Computed values

| Crystal | Space group | Method | Result |
|---|---|---|---|
| Sr2Si5N8 | Pmn21, No. 31 | HSEsol | cell volume (Z = 2) 357.6 Å³ |
| Na2Cu2NpSe4 | C2/m | r²SCAN | cell volume 404.5 Å³; number of formula units Z 2 |
| Be3HgS4 | P-43m, No. 215 | r²SCAN | cell volume (Z = 1) 136.2 Å³; volume per atom 17.02 Å³ |
| La2ScFeO6 | Pm, No. 6 | PET-OMat-S (machine-learned potential) | cell volume (10 atoms) 158.2 Å³ |